* AgAlSe2O8 in C2/m, no. 12: GGA-PBEsol elastic Debye temperature θD 330.9 K
* Li4SiO4 in Cmcm, no. 63: r2SCAN meta-GGA E_hull 0.0 meV atom⁻¹, cohesive energy of the solid 5.03 eV atom⁻¹, density ρ 2.48 g cm⁻³; vs lab value: Li4SiO4 (orthorhombic): density 2.33 g/cm³
* Cs2PtF6 in P-3m1, no. 164: r2SCAN meta-GGA bulk modulus divided by modulus of rigidity 2.11, longitudinal wave velocity 2.67 km/s, transverse speed of sound 1.44 km/s, vm 1.61 km/s, Debye temperature θD 180 K, glass limit of κ_lat 0.44 W/m-K
* EuBS3O12 in C2/c, no. 15: r2SCAN meta-GGA E_VBM − E_VBM(opposite spin) 0.08 eV, CBM offset between the two spin channels 3.97 eV